We ran r²SCAN+U on Ni3(SeO3)3·H2O (P-1) and found that its bulk modulus is 47 GPa. We ran PBEsol on Co2HfGa (P4/mmm) and found that its lowest q = 0 optical phonon frequency ν_opt (minus sign if imaginary) is 114.0 cm-1. When Ni5Ge (Cmmm) is calculated with PBEsol+DMFT, the largest persistent d-electron local moment in the paramagnet is 0.178 μB, the max. d-shell μ_inst is 1.021 μB and the quasi-particle mass in units of the bare band mass is 1.748. We ran r2SCAN on MnInTiS3 (Cmcm) and found that its slope of ln(magnetic moment) vs. ln(volume) is 0.37 and its incompressibility K is 34.3 GPa. When Ba2Mn2Bi2O (P6_3/mmc) is calculated with r²SCAN+rVV10, the Pugh's ratio B/G is 1.64, the speed of sound (longitudinal) is 3.44 km/s, the sound velocity v_T (shear mode) is 1.99 km/s, the Debye sound velocity v_D is 2.21 km/s, the T_D is 216 K and the theoretical minimum κ_L is 0.44 W/(m·K). We ran r2SCAN on W4Mo5 (I4/mmm) and found that its absorptive part ε_2 of the interband dielectric function averaged from 800 to 2500 nm is 20. When zircon-type ThSiO4 is calculated with HSE06, the magnetic moment per atom is 0.00 Bohr magnetons per atom. When the (10-11) surface of Mg5Rh2 (P63/mmc) is calculated with PBEsol, the WF is 3.54 eV. We ran r2SCAN on Al4B6O15 (R3) and found that its wavenumber of the highest-lying longitudinal polar phonon is 1499 cm-1. We ran r2SCAN on HgIr2S4 (Fd-3m) and found that its VB1–VB2 splitting is 0.00 eV. When CaPd8Pt4 (I4/mmm) is calculated with r2SCAN, the N(E_F) including spin-orbit coupling is 1.03 per eV per atom. We ran r²SCAN+U on Ba2Tb2Mn4O11 (Ibam) (remark: 4f levels left out; 4f moments left out) and found that its band-gap shift per unit pressure is -12.1 meV/GPa, its computed V(dE_g/dV) is 1.68 eV, its computed volume deformation potential of the minimum direct band gap is 1.42 eV, its slope of ln(magnetic moment) vs. ln(volume) is 0.25 and its incompressibility K is 138 GPa. When a neutral Ni vacancy in CsCl-type MnNi (in the nickel-rich limit) is calculated with r2SCAN, the formation energy before geometry optimization is 1.44 eV and the change in net magnetic moment is -1.4 μB. We ran HSE06 on ScRuC2 (P4/nmm) and found that its computed band gap is 0.00 eV. We ran HSE06 on Ga on Si's site next to interstitial Na in α-quartz SiO2 (P3221) (remark: the host may rearrange around Ga_Si–Na_i(-2); Ga_Si–Na_i(-2) may not be converged; some electrons of Ga_Si–Na_i(-2) may be the host's own) and found that its metastable trap level E_t − E_v (−2/−1) is 4.31 eV and its metastable trap depth E_c − E_t (−2/−1) is 3.47 eV. When CdZn3Se3Te (Pmm2) is calculated with PBEsol, the lowest q = 0 optical phonon frequency ν_opt (minus sign if imaginary) is 44.26 cm-1. When AmO2(H2AsO4)2·H2O (C2/c) is calculated with r²SCAN+rVV10, the d_NN(H–O) is 0.97 angstrom, the d_NN(As–O) is 1.67 angstrom and the d_NN(Am–O) is 1.73 angstrom. When YPtZn3 (Cmcm) is calculated with r2SCAN, the volume is 17.9 A^3/atom. We ran r²SCAN with HSE06 band edges on Al on the Si site in rhombohedral alite (Ca3SiO5) (Wyckoff position 3a (0, 0, 0.66)) (remark: further charges may be stable; The perfect crystal gains by a distortion that a defect or a carrier set off in another calculation, so it is probably unstable at 0 K, and these numbers are for the undistorted form) and found that its trap level E_t − E_v (−1/0) is 1.41 eV and its trap depth E_c − E_t (−1/0) is 3.41 eV. We ran r2SCAN on BiTiGeO6 (P-31c) and found that its E_f is -2.02 eV atom⁻¹. When MnCoB (Fmmm) is calculated with r2SCAN, the V_zz(Mn) is 3.95 ×10²¹ V/m², the EFG asymmetry parameter η at the Mn site is 0.40, the magnitude of e²qQ/h at the Mn site is 31.6 MHz, the position of the highest-frequency peak in the manganese NQR spectrum is 9.19 MHz, the V_zz(Co) is 1.18 ×10²¹ V/m² and the EFG asymmetry parameter η at the Co site is 0.62. When Sr3Ga2Sn4 (C2/m) is calculated with r2SCAN, the d_NN(Ga–Sn) is 2.74 angstrom, the d_NN(Sr–Ga) is 3.28 angstrom and the d_NN(Sr–Sn) is 3.37 angstrom. We ran r2SCAN on ThFe2Ge2 (I4/mmm) and found that its lowest antisite pair formation energy is 2.08 eV. When LiFe2IO6 (R3) is calculated with LDA, the computed band gap is 0.52 eV. We ran r²SCAN+D3(BJ) on a freestanding sheet of BiIn3Te6 (P2_1/m) (thickness 1 layer) and found that its energy of cleavage is 0.35 J/m². When Sb(TeO3)Cl (Pnma) is calculated with r²SCAN+rVV10, the E above hull is 0.0 meV per atom, the cohesive energy per atom is 3.79 eV atom⁻¹, the theoretical density is 5.08 g/cm³ and the formation energy per atom including spin-orbit coupling is -1.246 eV atom⁻¹. When Hf3AlN (Cmcm) is calculated with r2SCAN, the S11 at 0 K is 4.23 1/TPa, the S22 at 0 K is 5.13 1/TPa, the S33 at 0 K is 4.27 1/TPa, the S12 at 0 K is -1.41 1/TPa, the S13 at 0 K is -1.02 1/TPa and the S23 at 0 K is -1.25 1/TPa. We ran r²SCAN+rVV10 on Rb3BiNp2Te6 (C2/m) and found that its E above hull is 6 meV per atom, its cohesive energy per atom is 3.68 eV atom⁻¹, its theoretical density is 6.09 g/cm³ and its formation energy per atom including spin-orbit coupling is -1.130 eV atom⁻¹. We ran HSE06 on a Ga vacancy in Ga3AlO6 (R-3) (6c lattice site at (0, 0, 0.32) in reduced coordinates) and found that its E_ZPL (electron capture, initial charge -2) is 3.36 eV, its Franck–Condon shift for electron capture at charge -2 is 1.42 eV, its mean phonon energy ħω for electron capture at q = -2 is 65 meV, its S (Huang–Rhys, lower bound) for e⁻ capture at q = -2 is 21.9, its classical barrier for nonradiative electron capture in the -2 charge state is 0.66 eV and its peak photon energy emitted if electron capture by the -2 charge state is radiative is 1.94 eV. We ran r2SCAN on Nb2AuB2 (Cmmm) and found that its V_zz(Nb) is -5.05 ×10²¹ V/m², its EFG asymmetry parameter η at the Nb site is 0.91, its magnitude of e²qQ/h at the Nb site is 39.1 MHz and its position of the highest-frequency peak in the niobium NQR spectrum is 6.06 MHz. We ran PET-MAD-S 1.6 (machine-learned potential) on Nb5W (C2/m) and found that its arithmetic mean of the Voigt and Reuss shear moduli is 22.51 GPa, its VRH Young's modulus is 63.58 GPa, its Poisson's ratio (Voigt–Reuss–Hill average) is 0.412, its polycrystalline longitudinal elastic wave velocity v_l is 3.874 km/s, its polycrystalline transverse sound velocity is 1.495 km/s and its elastic Debye temperature θ_D is 193.2 K. We ran r2SCAN on TiV5 (C2/m) and found that its mean Bader basin volume V_Bader of Ti is 11.6 Å³ and its mean Bader basin volume V_Bader of V is 15.0 Å³.